crystal; symmetry; method; remark; result
MgGaF5; P212121; r2SCAN shifted to the HSE06 gap; -; "refractive index n along [100] at λ = 589 nm 1.43; index of refraction along b at a wavelength of 589 nm 1.44; c-axis refractive index at 589 nm 1.43"
Sb(0001) grown on InGaZnO4(11-20); -; r2SCAN+rVV10; this method failed a lab check: work of separation; interfacial work of separation 0.53 J/m^2